Computed values

According to r2SCAN+rVV10, C4H8Cl2CoO2 (space group C2/c) (at 300 K) has a C_V/V of 1.67 MJ/(m³ K).
According to r2SCAN+U, Cr2(SO4)3 (space group R-3, #148) (evaluated at temperature T = 600 K) has a C_V/V of 2.81 MJ/(m³ K).
At the r2SCAN meta-GGA level, Na2SO3 (space group P-3, #147) (evaluated at temperature T = 300 K) shows a C_V/V of 2.44 MJ/(m³ K).